DFT results

Within SCAN, SrSn2Se4 in Fdd2 (remark: it relaxed far from the starting structure) is found to have a cell volume V of 6868 Å³ and a number of atoms in the cell of 224. Within PBEsol, Mn5O8 in C2/m, no. 12 is found to have a cell volume V of 260.1 Å³, a number of atoms in the cell of 26 and a volume per atom of 10.00 Å³. TaTiSi2 in Cmmm, no. 65 was studied in PBE, where its cell volume V (Z = 2) equals 123.3 Å³. Within r²SCAN+rVV10, Na2NiC2 in P-3m1 is found to have a cell volume V (Z = 1) of 82.30 Å³. Within optB88-vdW, CeTe3 in Cmcm, no. 63 is found to have a cell volume V (Z = 4) of 510.2 Å³. Cr2Hf2C3 in R3m, no. 160 was studied in PET-OMat-S (machine-learned potential), where its cell volume V (hexagonal axes) equals 243.2 Å³, its number of atoms in the cell equals 21 and its volume per atom equals 11.58 Å³. Within PBEsol, NaTiTa2O6 in Fm-3m is found to have a cell volume V of 492.4 Å³ and a number of atoms in the cell of 40. Ga2GeSe in I-42d, no. 122 was studied in MACE-MPA-0+D3(BJ) (machine-learned potential), where its cell volume V (Z = 4) equals 379.5 Å³.